First-principles data

r2SCAN predicts that intermetallic Au2Zn4Ga [#12] has a volume-normalized absorption cross section of a small nanosphere in water (400–700 nm) of 9.8 μm²/μm³ and a volume-normalized absorption cross section of a small nanosphere in water (700–1350 nm) of 3.1 μm²/μm³. r2SCAN predicts that intermetallic Mg4TaPd5 [#123] has a volume-normalized absorption cross section of a small nanosphere in water (400–700 nm) of 25 μm²/μm³ and a volume-normalized absorption cross section of a small nanosphere in water (700–1350 nm) of 4.3 μm²/μm³.